DFT results

formula	space group	functional	result
monoclinic C$_{5}$H$_{8}$O$_{5}$	#5	r2SCAN+rVV10	electrons per atom (filled shells, C 2p) 2.4; band centre from the valence band top (filled shells, C 2p) -5.09 eV; electrons per atom (filled shells, H 1s) 0.6; band centre from the valence band top (filled shells, H 1s) -5.23 eV; electrons per atom (filled shells, O 2p) 4.6; band centre from the valence band top (filled shells, O 2p) -3.60 eV
Y2MnGaC	P4/mmm	r2SCAN meta-GGA	electrons per atom (filled shells, Ga 4p) 2.5; band centre from the Fermi level (filled shells, Ga 4p) -1.68 eV; electrons per atom (filled shells, C 2p) 3.5; band centre from the Fermi level (filled shells, C 2p) -2.84 eV
orthorhombic GaBa$_{3}$Ge$_{3}$	#44	r2SCAN meta-GGA	electrons per atom (filled shells, Ba 5p) 6.0; band centre from the Fermi level (filled shells, Ba 5p) -14.13 eV; electrons per atom (filled shells, Ga 4s) 1.2; band centre from the Fermi level (filled shells, Ga 4s) -6.77 eV; electrons per atom (filled shells, Ga 4p) 2.5; band centre from the Fermi level (filled shells, Ga 4p) -3.20 eV
tetragonal Ga$_{2}$AuRh$_{2}$	#127	r2SCAN meta-GGA	electrons per atom (filled shells, Ga 4p) 2.1; band centre from the Fermi level (filled shells, Ga 4p) -4.15 eV